r2SCAN run on amorphous silicon yttrium tantalum titanium oxide (Si0.61Y0.24Ta0.08Ti0.07O1.92) (remark: a learned potential made the glass) finished: ΔE_form = -3.119 eV per atom
r2SCAN run on K1 O8 P2 Sb1 (R-3, No. 148) finished: optical dielectric constant = 2.63, ε_ion = 4.55, real part of the refractive index = 1.62, n_max − n_min = 0.024, sub-gap reflectivity R = 0.056, optical polarizability = 14.1 Å³ per formula unit